Calculated properties

HgUI6 [P-1] was studied in r²SCAN+rVV10, where its shortest Hg–I distance equals 2.70 Å and its shortest U–I distance equals 2.94 Å.

Within r²SCAN+U+rVV10, SrAg2MnBr8 [P2/m] is found to have a shortest Mn–Br distance of 2.57 Å, a shortest Ag–Br distance of 2.69 Å and a shortest Sr–Br distance of 2.97 Å.

Within DFT (r2SCAN), NaAgSe [Pnma] is found to have a shortest Ag–Se distance of 2.74 Å and a shortest Na–Se distance of 2.94 Å.

Within DFT (r2SCAN), TiV2Ir [Ama2] is found to have a shortest Ti–V distance of 2.40 Å, a V–V nearest-neighbor distance of 2.41 Å and a shortest V–Ir distance of 2.68 Å.

CuRhSe2 [P21/m] was studied in DFT (r2SCAN), where its shortest Cu–Se distance equals 2.28 Å and its shortest Rh–Se distance equals 2.46 Å.

pyrochlore-type lanthanum zirconium oxide was studied in DFT (r2SCAN), where its shortest Zr–O distance equals 2.11 Å and its shortest La–O distance equals 2.34 Å.

NbV6Mo12 [P-1] was studied in DFT (r2SCAN), where its shortest V–Mo distance equals 2.62 Å, its Mo–Mo nearest-neighbor distance equals 2.66 Å and its shortest Nb–Mo distance equals 2.71 Å.

Ca3Cu6Sn5 [Immm] was studied in DFT (r2SCAN), where its shortest Cu–Sn distance equals 2.61 Å, its Cu–Cu nearest-neighbor distance equals 2.64 Å and its shortest Ca–Cu distance equals 3.13 Å.